Calculated properties

compound, space group, functional, result
RaSrInSbO6, F-43m, r2SCAN, volume of the unit cell (Z = 4) 566.4 Å³
AlNi2KO6, "P63/m, no. 176", r2SCAN+U, volume of the unit cell (20 atoms) 259.0 Å³
MgTiO3, R3m, rigid-ion Morse (force field), "volume of the unit cell (hexagonal axes, Z = 3) 171.1 Å³; volume per atom 11.41 Å³"
Ga6TeSe2S3, "P3m1, no. 156", HSE06+D3, volume of the unit cell (12 atoms) 293.4 Å³; volume per atom 24.45 Å³
MgHgSe2, Pmn21, WC, volume of the unit cell 215.3 Å³; number of atoms in the cell 8; volume per atom 26.92 Å³
Bi2O6S, "C2/c, no. 15", r2SCAN, volume of the unit cell (Z = 4) 472.3 Å³
zinc-blende SnGe, -, PBE, volume of the unit cell 239.9 Å³; number of formula units Z 4
Nb3Ti2Si3, "P63/mcm, no. 193", r2SCAN, volume of the unit cell 249.8 Å³; number of formula units Z 2; volume per atom 15.61 Å³